Calculated properties

When BaNiCu$_2$ in R3m, rhombohedral is calculated with r²SCAN, the formation energy is -0.02 eV per atom.

When conduction electrons in KH$_4$F$_5$ in I4$_1$/a, tetragonal is calculated with r2SCAN with spin–orbit coupling, the Seebeck coefficient at 600 K (doping 1e+18 per cm³) is -525 μV/K, the Seebeck coefficient at 600 K (doping 1e+19 per cm³) is -329 μV/K and the Seebeck coefficient at 600 K (doping 1e+20 per cm³) is -148 μV/K.

When Sr$_3$CoScO$_6$ in R$\bar{3}$c, rhombohedral (at T = 600 K) is calculated with r2SCAN+U, the lattice thermal conductivity is 4.6 W/(m K), the isotopically pure lattice thermal conductivity is 4.6 W/(m K), the lattice thermal conductivity in 100 nm grains is 3.8 W/(m K), the lattice thermal diffusivity is 1.5 mm²/s, the isochoric heat capacity is 2.99 MJ/(m³ K) and the heat capacity weighted anharmonic linewidth percent of frequency is 2.9.

When Cu$_2$HgO$_4$ in C2/m, monoclinic is calculated with r²SCAN, the calculated band gap is 0.22 eV.

We ran r2SCAN+U on BaMgMoF$_7$ in P2$_1$/c, monoclinic and found that its calculated least direct gap is 5.10 eV.

We ran r2SCAN+rVV10 on pyrite-type manganese ditelluride in Pa$\bar{3}$, cubic and found that its electrons per atom (filled shells, Mn 3d) is 5.4, its band centre from the Fermi level (filled shells, Mn 3d) is -3.91 eV, its electrons per atom (filled shells, Te 5s) is 1.9, its band centre from the Fermi level (filled shells, Te 5s) is -12.07 eV, its electrons per atom (filled shells, Te 5p) is 4.5 and its band centre from the Fermi level (filled shells, Te 5p) is -3.73 eV.

We ran r²SCAN on La$_2$Ir$_4$AuAs$_3$ in P$\bar{4}$m2, tetragonal and found that its colour CIELAB (L*) is 75, its colour CIELAB (a*) is -1, its colour CIELAB (b*) is -1 and its colour CIELAB (C*) is 1.

When GdPt$_2$Ge$_2$ in P4/nmm, tetragonal is calculated with r²SCAN, the log moment slope with log volume is 0.02 and the hydrostatic bulk modulus is 143 GPa.

We ran r²SCAN on NZP-type potassium zirconium phosphate and found that its mean phonon frequency (K) is 102 cm-1, its mean phonon frequency (Zr) is 235 cm-1, its mean phonon frequency (P) is 656 cm-1 and its mean phonon frequency (O) is 495 cm-1.

When Zn$_2$GaCr$_3$Se$_8$ in R$\bar{3}$m, rhombohedral (at T = 600 K) is calculated with r²SCAN, the median free path (heat carriers) is 56 nm, the median speed (heat carriers) is 2.6 km/s and the median lifetime (heat carriers) is 18 ps.

When ScTiNiSi$_2$ in C2/m, monoclinic is calculated with r²SCAN, the unscreened plasma energy of free electrons is 2.93 eV, the least unscreened plasma energy over polarisations is 2.60 eV, the lowest plasmon is 17.66 eV, the sunlight absorbed by an opaque piece is 48 %, the daylight through a 10 nm film is 25 % and the width of hyperbolic range is 0.00 eV.

When holes in C8H4N4O2Pb in C2221 is calculated with r2SCAN with spin–orbit coupling, the highest power factor over relaxation time (300 K) is 14 ×10¹⁰ W/(m K² s), the highest power factor over relaxation time (600 K) is 14 ×10¹⁰ W/(m K² s) and the highest power factor over relaxation time (900 K) is 12 ×10¹⁰ W/(m K² s).

When Nb (111) on a Na$_2$S (111) substrate is calculated with r2SCAN+rVV10, the shortest distance across is 2.61 Å and the interface dipole is 2.49 eV.

We ran r2SCAN+rVV10 on GaSe (gallium selenide) in C2/m, monoclinic and found that its mean Bader charge (Ga) is 0.73 e and its mean Bader charge (Se) is -0.73 e.

When Ca$_6$PdAg$_5$ in Cmmm, orthorhombic is calculated with r²SCAN, the states at the Fermi level is 0.72 per eV per atom.

We ran GW (G₀W₀@r2SCAN) on Cu$_2$ZnO$_4$ in I4$_1$/amd, tetragonal and found that its calculated band gap is 1.74 eV.

When the Ca$_6$AuAg (100) surface in I4/mmm, tetragonal (10.4 Å thin film) is calculated with HSE, the work function is 2.84 eV.

We ran r²SCAN on ThCr2Si2-type CeIr$_2$Si$_2$ and found that its elastic constant (C11) is 310 GPa, its elastic constant (C12) is 128 GPa, its elastic constant (C13) is 78.8 GPa, its elastic constant (C33) is 248 GPa, its elastic constant (C44) is 122 GPa and its elastic constant (C66) is 153 GPa.

When NiMn$_2$I$_6$ in C2/m, monoclinic is calculated with r2SCAN+U+rVV10, the mean Bader basin volume (Ni) is 12.9 Å³, the mean Bader basin volume (Mn) is 13.3 Å³ and the mean Bader basin volume (I) is 42.4 Å³.

We ran r2SCAN+rVV10 on ZrP$_2$Se$_6$ in R3, rhombohedral and found that its volume is 27.1 Å³ per atom.

We ran r²SCAN on LaCo5P3 in Cmcm and found that its magnetisation is 0.32 T and its spin polarisation at Fermi level is 32 %.

When Tl$_3$MnSn$_2$Te$_6$ in C2/m, monoclinic is calculated with r2SCAN+rVV10, the band centre from the Fermi level (filled shells, Sn 5s) is -6.74 eV, the electrons per atom (filled shells, Sn 5p) is 2.1, the electrons per atom (filled shells, Te 5s) is 1.8, the band centre from the Fermi level (filled shells, Te 5s) is -11.17 eV, the electrons per atom (filled shells, Te 5p) is 4.3 and the band centre from the Fermi level (filled shells, Te 5p) is -2.60 eV.

We ran r²SCAN on Au$_2$AgCu in Cmmm, orthorhombic and found that its phonon-limited resistivity at 300 K is 3.9 μΩ cm.

We ran r2SCAN, with faces that a learned potential relaxed and DFT didn't on Ni$_6$InAs in P4/mmm, tetragonal (face: (0 0 1)) and found that its formation energy of a 5 nm particle, from slabs that a learned potential relaxed and DFT didn't is 0.076 eV per atom.

When witherite (barium carbonate) in Pnma, orthorhombic is calculated with HSE, the calculated least direct gap is 6.28 eV, the calculated band gap with spin-orbit coupling is 6.28 eV, the density is 4.25 g/cm³ and the energy above competing phases is -400 meV/atom. In experiments on it, the density is 4.28 g/cm³ (witherite, approximate value).

When BaCeTiN$_3$ in P2$_1$/c, monoclinic is calculated with r2SCANh, the formation energy is -1.63 eV per atom.

We ran GW (G₀W₀@r2SCAN) on Cu2MgIn2S5 in Cm and found that its quasiparticle weight at valence top is 0.68 and its quasiparticle weight at conduction bottom is 0.78.

We ran r²SCAN on Mg$_2$SeS in P$\bar{4}$m2, tetragonal and found that its volume is 24.4 Å³ per atom.

When Sr2(CN2)Cl2 in C2/m is calculated with r²SCAN, the strongest infrared line is 2038 cm-1, the strongest infrared line's intensity is 3144 km/mol, the total infrared intensity is 4389 km/mol and the highest polar longitudinal frequency is 2115 cm-1.

We ran r²SCAN on the MgHgS$_2$ (101) surface in I$\bar{4}$2d, tetragonal and found that its surface energy is 0.54 J/m².

We ran HSE on BaTeSe in Cc, monoclinic and found that its calculated least direct gap is 1.28 eV, its calculated band gap with spin-orbit coupling is 1.17 eV and its calculated least direct gap with spin-orbit coupling is 1.23 eV.

When SrGaAlTe$_4$ in P4/nbm, tetragonal is calculated with r2SCAN+rVV10, the elastic constant (C11) is 42.3 GPa, the elastic constant (C12) is 20.8 GPa, the elastic constant (C13) is 15.8 GPa, the elastic constant (C33) is 74.4 GPa, the elastic constant (C44) is 18.7 GPa and the elastic constant (C66) is 19.0 GPa.